Computed values

manganese bromide [R-3m, rhombohedral]
functional: r²SCAN+rVV10
magnetic moment: 0.00 μB per formula unit

barium metavanadate [Fd-3m, cubic]
functional: r2SCAN
total magnetic moment per formula unit: 0.00 μB

Cu2GeS2Te2Zn [C2, monoclinic]
functional: HSE06
net magnetic moment: 0.00 μB/formula unit

Mg3Tm [Pm-3m, cubic]
functional: PBEsol
remark: other calculations of this phase find no net moment
total magnetic moment per formula unit: 1.28 μB

Na2CuF4 [P21/c]
functional: r²SCAN+U
total magnetic moment: 1.00 μB per formula unit

CrMn2Ru [Fm-3m, cubic]
functional: PBEsol+SOC
remark: doubtful
magnetic moment per formula unit: 4.11 μB

Fe8Co4SnGe3 [P-43m]
functional: PBEsol
remark: another spin order may be lower
total magnetic moment per formula unit: 20.24 μB

AuLi2Sb [C2/c, monoclinic]
functional: HSEsol
total magnetization: 0.00 μB per formula unit

CaZrNi4 [F-43m]
functional: r2SCAN
magnetic moment: 0.00 μB/formula unit

KMn2NaP2 [P4/nmm, tetragonal]
functional: r2SCAN
net magnetic moment: 0.00 μB/formula unit

Cr2GeSiTe6 [R3, rhombohedral]
functional: rVV10
remark: another spin order may be lower
total spin moment: 6.0 μB per formula unit

BaGe2Mn2O7 [Cmcm, orthorhombic]
functional: PBE+U
magnetic moment per formula unit: 0.00 μB

Cr5Fe3 [Cmmm, orthorhombic]
functional: r2SCAN
total spin moment: 0.00 μB per formula unit

As3Cu2PSi2 [Cmm2, orthorhombic]
functional: r2SCAN
net magnetic moment: 0.00 μB/formula unit

cubic CaO3V
functional: SCAN
remark: doubtful; another spin order may be lower
total magnetization: 0.97 μB per formula unit

magnesium nitride [P6_3/mmc, hexagonal]
functional: r2SCAN
net magnetic moment: 0.00 μB/formula unit

Ag2MnS3SeSi [Cm, monoclinic]
functional: LDA
remark: another spin order may be lower
total spin moment: 5.00 μB/formula unit

In3MgSb3Te [R3m, rhombohedral]
functional: r²SCAN+rVV10
magnetic moment per formula unit: 0.00 μB

As3Ir4La2Mn [P-4m2, tetragonal]
functional: LDA
remark: not the ground state
magnetic moment per formula unit: 1.95 μB

C10H8Cl2CuI2N2 [P-1, triclinic]
functional: PBEsol
remark: other calculations of this phase find no net moment
total magnetization: 1.0 μB per formula unit

AlCl4In [C2/c, monoclinic]
functional: r2SCAN
total magnetic moment: 0.00 μB/formula unit

Os4PaU [F-43m, cubic]
functional: r2SCAN
net moment: 2.47 μB/formula unit

AlRbTe2 [I4/mcm, tetragonal]
functional: r²SCAN+rVV10
net moment per formula unit: 0.00 μB

AgO4VZn [P4_122, tetragonal]
functional: r2SCAN
total spin moment: 0.00 μB/formula unit